| crystal | symmetry | theory | CIELAB lightness L* | CIE a* | b* value | CIELAB chroma C* |
|---|---|---|---|---|---|---|
| strontium lanthanum palladium germanide (Sr$_2$LaPd$_4$Ge$_4$) | #71 | r²SCAN | 77 | -2 | 14 | 14 |